DFT results

According to PBEsol, TaSi$_2$C$_2$Sn [Imm2] has a unit-cell volume (Z = 2) of 174.0 Å³. At the PET-OMAD-S (machine-learned potential) level, CdGaAsS [R3m] shows a cell volume V (hexagonal axes) of 283.3 Å³ and a number of atoms in the cell of 12. According to LAK, Ba$_3$Y$_2$O$_5$F$_2$ [I4/mmm] has a unit cell volume of 444.3 Å³ and a number of formula units Z of 2. According to LDA, magnesium cadmium zinc oxide (Mg$_2$CdZnO$_4$) [P$\bar{4}$m2] has a cell volume V of 99.90 Å³ and a number of formula units Z of 1. According to r2SCAN, the Ni-Zn-Ga compound Ni$_3$Zn$_2$Ga$_2$ [R$\bar{3}$m] has a unit-cell volume (hexagonal axes) of 269.2 Å³ and a number of atoms in the cell of 21. At the PET-MAD-S 1.6+D3(BJ) (machine-learned potential) level, mercury zinc cadmium sulfide (HgZn$_2$CdS$_4$) [Pm] shows a unit cell volume of 177.1 Å³ and a number of formula units Z of 1. At the r2SCAN level, TiZnTl$_2$S$_4$ [C2/m] shows a unit-cell volume (Z = 2) of 348.4 Å³. At the r2SCAN level, Pb12O17 [P1] shows a volume of the unit cell (Z = 1) of 516.5 Å³. At the r2SCAN level, scandium iridium phosphide (Sc$_5$Ir$_{19}$P$_{12}$) [P$\bar{6}$2m] shows a unit cell volume (36 atoms) of 529.9 Å³ and a volume per atom of 14.72 Å³. At the r2SCAN level, the Y-Zr-Co-Al compound YZr$_3$Co$_6$Al$_2$ [R3m] shows a volume of the unit cell (hexagonal axes, Z = 3) of 523.4 Å³. At the PET-MAD-S 1.6+D3(BJ) (machine-learned potential) level, calcium cadmium tin fluoride (Ca$_2$CdSnF$_8$) [P4mm] shows a unit cell volume (12 atoms) of 170.9 Å³. According to LDA, ScS [P63/mmc] has a unit cell volume of 67.40 Å³ and a number of atoms in the cell of 4. At the r2SCAN+U level, SrMnSi$_2$O$_6$ [C2/c] shows a unit cell volume of 484.4 Å³ and a number of atoms in the cell of 40. According to optB88-vdW, AlSbTeS$_2$ [Cmc2$_1$] has a volume of the unit cell (20 atoms) of 559.8 Å³. According to SevenNet-0 (machine-learned potential), scheelite-type barium tungstate has a unit-cell volume (Z = 4) of 423.5 Å³. At the PBE level, fcc cadmium shows a cell volume V (4 atoms) of 91.86 Å³.